## PaF5 (P4/nbm, tetragonal)
r2SCAN+rVV10 results
ΔH_f: -4.00 eV per atom

## rock-salt CsF (Fm-3m)
TASK results
CBM effective mass: 0.59 m_0

## LaCo2Ga2 (I4/mmm, tetragonal)
DFT (r2SCAN) results
theoretical density: 7.39 g cm⁻³
decomposition energy ΔE_d (compound minus competing phases): 145 meV/atom
cohesive energy E_c: 4.16 eV per atom
Fermi-level density of states: 0.58 per eV per atom

## K2FeO4 (Pnma, orthorhombic)
r2SCAN+U results
magnetic moment per atom: 0.00 Bohr magnetons per atom